DFT results

Within r2SCAN meta-GGA, monoclinic Gd4O5 [No. 12] (remark: the magnetic order is undecided) is found to have a M_tot of 0.00 μB per formula unit. Lu4FeCo3C4 [P-4m2] was studied in GGA-PBEsol, where its net magnetic moment equals 0.00 μB/formula unit. Within r²SCAN+rVV10, trigonal NOF3 [No. 164] is found to have a net moment per formula unit of 0.00 μB. Within r2SCAN meta-GGA, monoclinic WAlLa2N5 [No. 9] is found to have a net moment m per formula unit of 0.00 μB. Within GGA-PBE, cubic Pt3Ce [No. 221] is found to have a net magnetic moment of 0.00 μB/formula unit. rhombohedral Co17La2C3 [No. 166] was studied in GGA-PBE (remark: another spin order may be lower), where its magnetic moment equals 20.35 μB/formula unit. DyCrO3 [R3c] was studied in r²SCAN+U (remark: 4f moments left out), where its magnetic moment per formula unit equals 0.00 μB. rhombohedral Co7Mo3Nb2Ti [No. 160] was studied in GGA-PBEsol (remark: another spin order may be lower), where its magnetic moment per formula unit equals 0.59 μB. Within r²SCAN+rVV10, triclinic Al3GaO6 [No. 2] is found to have a net moment of 0.00 μB/formula unit. Within r2SCAN meta-GGA, orthorhombic TiNaO2F [No. 62] is found to have a total spin moment per formula unit of 0.00 μB. trigonal Ti3LiTe6 [No. 164] was studied in r²SCAN+rVV10 (remark: the magnetic order is undecided), where its total magnetic moment equals 0.97 μB/formula unit. Within r2SCAN meta-GGA, X2-Y2SiO5 [No. 15] is found to have a net magnetic moment of 0.00 μB/formula unit. Within HSEsol, hexagonal TaCsCl6 [No. 186] is found to have a net moment m per formula unit of 0.00 μB. Within PBEsol+SOC, tetragonal Al2CdMn [No. 139] is found to have a total magnetic moment of 0.00 μB/formula unit. MnPt12Al3 [P4/mmm] was studied in r2SCAN meta-GGA, where its magnetic moment equals 0.00 μB per formula unit. Within HSE06 hybrid DFT, ZnGa2GeN4 [Pmn21] is found to have a magnetic moment of 0.00 μB/formula unit. Within rev-vdW-DF2, rhombohedral MoZrHfSe6 [No. 146] (remark: another spin order may be lower) is found to have a magnetic moment of 1.40 μB/formula unit. Rb4Fe4O7F2 [P321] was studied in r2SCAN meta-GGA, where its net magnetic moment equals 0.00 μB/formula unit. tetragonal CoMnY2Si2 [No. 115] was studied in r2SCAN meta-GGA, where its total spin moment equals 2.53 μB/formula unit. tetragonal Ni5CoPt4 [No. 123] was studied in r2SCAN meta-GGA (remark: another spin order may be lower), where its magnetic moment per formula unit equals 7.52 μB. Within r²SCANh, GaAl3P4 [P21] is found to have a magnetic moment of 0.00 μB per formula unit. orthorhombic Ir2ZnS4 [No. 62] was studied in r2SCAN meta-GGA, where its magnetic moment per formula unit equals 0.00 μB. Within GGA-PBE, MoFe4Si3 [Im-3m] is found to have a magnetic moment of 0.00 μB/formula unit. Within r2SCAN meta-GGA, URuB [Pnma] is found to have a total magnetic moment of 0.00 μB per formula unit.